Task: estimate the BEEF-vdW result for Ba2V2Te2O11 [P2_1/m, #11].
Answer: cell volume V (Z = 2) 591.3 Å³

Task: estimate the r2SCAN+rVV10 result for ternary skutterudite Ge3Ir2Se3 [R-3].
Answer: cell volume V (hexagonal axes, 96 atoms) 1896 Å³

Task: estimate the r2SCAN meta-GGA result for TiWRuAl2 [I4mm].
Answer: cell volume V (10 atoms) 147.6 Å³

Task: estimate the DFT (PBEsol) result for TbPo [Fm-3m, #225].
Answer: cell volume V (Z = 4) 253.7 Å³

Task: estimate the r2SCAN meta-GGA result for HfVZn6 [P4/mmm].
Answer: cell volume V (Z = 1) 118.0 Å³

Q: What does r2SCAN meta-GGA give for Ca2PdAu3Ga4 [P-4m2, #115]?
A: The cell volume V is 198.1 Å³ and the number of atoms in the cell is 10.

Q: What does r2SCAN meta-GGA give for YCo4Sn6 [I-42m]?
A: The cell volume V (22 atoms) is 413.3 Å³.

Q: What does HSE06 hybrid DFT give for WRuAg2 [Amm2]?
A: The cell volume V (16 atoms) is 261.1 Å³.

Task: estimate the MACE-MPA-0 (machine-learned potential) result for CaCu2Ga [R-3m, #166].
Answer: cell volume V (hexagonal axes, 12 atoms) 235.7 Å³

Q: What does r2SCAN+rVV10 give for CsSc2AsSe2 [P6_3/mmc, #194]?
A: The cell volume V is 308.0 Å³ and the number of formula units Z is 2.

Task: estimate the r2SCAN+U result for Sc3VO6 [R-3, #148].
Answer: cell volume V (hexagonal axes) 690.0 Å³, number of formula units Z 6 and volume per atom 11.50 Å³

Task: estimate the DFT (PBE) result for TaHfC2 [P4/mmm, #123].
Answer: cell volume V (Z = 1) 46.78 Å³

Task: estimate the HSE06 hybrid DFT result for Cu2Al2Te3Se [P222_1, #17].
Answer: cell volume V (32 atoms) 836.8 Å³

Task: estimate the HSEsol result for Sc3AsS2 [Immm, #71].
Answer: cell volume V (Z = 2) 215.4 Å³ and volume per atom 17.95 Å³

Task: estimate the r2SCAN+rVV10 result for MnCl2 [Cmc2_1, #36].
Answer: cell volume V 269.6 Å³ and number of formula units Z 4

Task: estimate the r2SCAN+rVV10 result for Rh2Si2Se [P2_1, #4].
Answer: cell volume V (80 atoms) 1258 Å³